Calculated properties

SnZnY2O6 in #12 by LDA → cell volume V (Z = 2) 236.7 Å³
Hg3La in #194 by r2SCAN → cell volume V (Z = 2) 207.6 Å³
VW2N3 in Cm by r²SCAN+D3(BJ) → cell volume V 114.7 Å³, number of atoms in the cell 12, volume per atom 9.559 Å³
Mg3CoAl3Si2 in P-62m by r2SCAN → cell volume V 146.3 Å³, number of atoms in the cell 9
In3Pd2Ba in #191 by r2SCAN → cell volume V (Z = 1) 143.6 Å³
ZnPtNi2 in #119 by r2SCAN → cell volume V 99.44 Å³, number of formula units Z 2
Li3Sb (lithium antimonide) in #225 by SevenNet-l3i5 (machine-learned potential) → cell volume V 281.5 Å³, number of formula units Z 4
MoTi7S24 in #8 by r²SCAN+rVV10 → cell volume V (64 atoms) 1182 Å³
Cu2SiSe3 in Imm2 by r²SCAN+rVV10 → cell volume V (12 atoms) 245.3 Å³
TlGaPAs in Pmm2 by r2SCAN → cell volume V 100.2 Å³, number of atoms in the cell 4, volume per atom 25.06 Å³
CdCu2SiSe4 in #121 by r2SCAN → cell volume V 358.2 Å³, number of formula units Z 2
MgLaGeH in #187 by HSE06 → cell volume V (Z = 1) 75.20 Å³
Zr2N2O in #12 by PBEsol → cell volume V 358.9 Å³, number of atoms in the cell 30
ottemannite tin sesquisulfide by PBE → cell volume V 511.2 Å³, number of formula units Z 4
Y4CoNi2Ga in Pmm2 by PET-OMat-S (machine-learned potential) → cell volume V (Z = 1) 167.8 Å³
Sn2AgNi2 in #156 by RPBE → cell volume V 90.07 Å³, number of atoms in the cell 5
InAlAsSb in Pmm2 by PET-OMat-S (machine-learned potential) → cell volume V 236.5 Å³, number of atoms in the cell 8
Nd2SbTe3 in P-4m2 by r²SCAN+rVV10 → cell volume V 180.7 Å³, number of atoms in the cell 6
GeSiCSn in #156 by rev-vdW-DF2 → cell volume V 215.7 Å³, number of atoms in the cell 12
Ge3Si in #186 by SevenNet-0 (machine-learned potential) → cell volume V 181.6 Å³, number of formula units Z 2, volume per atom 22.70 Å³
Cd4TeSe3 in #8 by PBEsol → cell volume V 474.8 Å³, number of formula units Z 2
Ru5Sc2B4 in #55 by r2SCAN → cell volume V (22 atoms) 253.7 Å³, volume per atom 11.53 Å³
CuPt-ordered InGaSb2 in R3m by PBE → cell volume V (hexagonal axes) 405.1 Å³, number of formula units Z 3, volume per atom 33.76 Å³
MgMn2Te3 in P-3m1 by PBE → cell volume V (Z = 2) 299.1 Å³